We ran DFT (r2SCAN) on Tl₂Au₄S₃ in Pmmn and found that its square root of the per-axis mean-square displacement (MSD) of Tl at 0 K is 0.050 angstrom, its square root of the per-axis mean-square displacement (MSD) of Au at 0 K is 0.040 angstrom and its square root of the per-axis mean-square displacement (MSD) of S at 0 K is 0.055 angstrom.